{"formula": "Na3AgCu4O8", "sg": "C2/m, #12", "xc": "r²SCAN+U", "net magnetic moment [μB/atom]": 0.0}
{"formula": "Ni3(O2)4", "sg": "R-3, #148", "xc": "DFT-r2SCAN", "density [g/cm³]": 5.02, "cohesive energy [eV/atom]": 3.89, "states at Fermi level [per eV per atom]": 0.30}